Calculated properties

At the r²SCAN level, Sc2Se3 [C2/c] (at 600 K) shows a wavenumber below which modes carry 50% of the heat in a polycrystal with 100 nm grains of 57 cm-1 and a wavenumber below which modes carry 90% of the heat in a polycrystal with 100 nm grains of 156 cm-1.
At the r²SCAN+U level, α-dicobalt diphosphate (T = 300 K) shows a wavenumber below which modes carry 50% of the heat in a polycrystal with 100 nm grains of 72 cm-1 and a wavenumber below which modes carry 90% of the heat in a polycrystal with 100 nm grains of 203 cm-1.
According to r²SCAN, Na2SrP4O12 [P4/nbm] (at 600 K) has a wavenumber below which modes carry 50% of the heat in a polycrystal with 100 nm grains of 102 cm-1 and a wavenumber below which modes carry 90% of the heat in a polycrystal with 100 nm grains of 954 cm-1.
At the r²SCAN+U level, Sr₆YCrB₆O₁₈ [R-3] (T = 600 K) shows a wavenumber below which modes carry 50% of the heat in a polycrystal with 100 nm grains of 57 cm-1 and a wavenumber below which modes carry 90% of the heat in a polycrystal with 100 nm grains of 184 cm-1.
According to r²SCAN+rVV10, Sr₆Te₃Se₂S [C2/m] (T = 300 K) has a wavenumber below which modes carry 50% of the heat in a polycrystal with 100 nm grains of 61 cm-1 and a wavenumber below which modes carry 90% of the heat in a polycrystal with 100 nm grains of 112 cm-1.
At the r²SCAN level, MgZnS2 [Cm] (at 600 K) shows a wavenumber below which modes carry 50% of the heat in a polycrystal with 100 nm grains of 67 cm-1 and a wavenumber below which modes carry 90% of the heat in a polycrystal with 100 nm grains of 147 cm-1.
At the r²SCAN level, Al₃Sr₃N₅ [P-1] (T = 300 K) shows a wavenumber below which modes carry 50% of the heat in a polycrystal with 100 nm grains of 78 cm-1 and a wavenumber below which modes carry 90% of the heat in a polycrystal with 100 nm grains of 369 cm-1.
At the r²SCAN+U level, Sr2MnHfO6 [I4/m] (at 300 K) shows a wavenumber below which modes carry 50% of the heat in a polycrystal with 100 nm grains of 154 cm-1 and a wavenumber below which modes carry 90% of the heat in a polycrystal with 100 nm grains of 394 cm-1.